* Al17P18H3 in Cm: DFT (r2SCAN) magnetic moment per formula unit 0.00 μB
* In₃Pt₂RuLa₃ in No. 189: DFT-LDA net magnetic moment 0.00 μB per formula unit
* MgFeInTe4 in P3m1: DFT (r2SCAN) total magnetic moment 0.00 μB/formula unit
* PtAg4 in R-3m: DFT (r2SCAN) net moment 0.00 μB/formula unit
* Mg₄TeSe₂S in No. 121: DFT (r2SCAN) total moment μ_tot 0.00 μB per formula unit
* TiMn2Ga5 in I4/mmm: vdW-DF-C09 total magnetic moment 4.60 μB per formula unit
* GdLiO₂ in No. 62: DFT (r2SCAN) net moment per formula unit 0.00 μB
* trigonal Mg₃As₂: hybrid DFT (HSE06) net moment m per formula unit 0.00 μ_B
* W2CoPd4Cu in P4/mmm: DFT (r2SCAN) (remark: another spin order may be lower) net moment m per formula unit 3.80 μ_B
* VZrP in No. 62: DFT (PBE) net magnetic moment 0.00 μB/formula unit
* Sn₄GeSe₅ in No. 62: r²SCAN+rVV10 net moment per formula unit 0.00 μB
* AuCuLa₂Se₄ in No. 13: r²SCAN+rVV10 magnetic moment 0.00 μB/formula unit
* ErOBr in R-3m: r²SCAN+rVV10 (remark: 4f moments left out) total magnetic moment per formula unit 0.00 μB
* CuMn₃Ba₂As₃Te in No. 129: DFT (r2SCAN) total spin moment 0.00 μB per formula unit
* Ga₃CuTm in No. 107: DFT (r2SCAN) (remark: 4f moments left out) magnetic moment per formula unit 0.00 μB
* PtZnNa₂O₄ in No. 10: hybrid DFT (HSE06) total magnetic moment 0.00 μB/formula unit
* CoEuC₄ in No. 55: PBE+U (remark: another spin order may be lower) net magnetic moment 6.11 μB/formula unit
* ScBr3Cl6 in R-3: r²SCAN+rVV10 magnetic moment 0.00 μB/formula unit
* ZnRuCa₂O₆ in No. 87: optB86b-vdW (remark: another spin order may be lower) total moment μ_tot 2.00 μB per formula unit
* ZnCoB in No. 12: DFT (r2SCAN) magnetic moment 0.00 μB/formula unit
* Ni₄PtPd₂Fe in No. 47: HISS (remark: another spin order may be lower) total magnetic moment 7.72 μB/formula unit
* VAlBPO₈ in No. 1: DFT (r2SCAN) net magnetic moment 0.00 μB/formula unit
* Hf₄N in No. 164: DFT (r2SCAN) net moment m per formula unit 0.00 μ_B
* NbCrN₂ in No. 166: LDA (VWN) (remark: another spin order may be lower) total spin moment 1.67 μB per formula unit
* ThK₂F₇ in No. 15: DFT (r2SCAN) magnetic moment per formula unit 1.0 μB
* Fe₆HfP₄ in No. 187: DFT (r2SCAN) total spin moment per formula unit 0.00 μB
* KB₆ in No. 221: DFT (r2SCAN) net moment 0.00 μB/formula unit
* WZnBa₂O₆ in No. 225: hybrid DFT (HSE06) total magnetic moment 0.00 μB/formula unit
* Ta₂Hf₂Sr₂O₁₁ in No. 15: hybrid DFT (HSE06) total magnetic moment 0.00 μB/formula unit
* Ni₂Y in No. 63: DFT (r2SCAN) net magnetic moment 0.00 μB/formula unit
* ScHf8Zr12Nb6N27 in Fm-3m: DFT (r2SCAN) magnetic moment 0.00 μB per formula unit
* CsCl-type SrTe in No. 221: r²SCAN+rVV10 magnetic moment 0.00 μB per formula unit